SevenNet-l3i5 (machine-learned potential) gives orthorhombic KAgO2 (Pmmm, orthorhombic) a unit-cell volume of 68.39 Å³ and a number of atoms in the cell of 4.
PET-OMat-S (machine-learned potential) predicts that wurtzite AlAs has a unit-cell volume of 94.22 Å³ and a number of atoms in the cell of 4.